DFT results

Crystal	Space group	Method	Unit cell volume (12 atoms) [Å³]
Hg₃Zn₃Se₄Te₂	P3m1	DFT (PBEsol)	327.7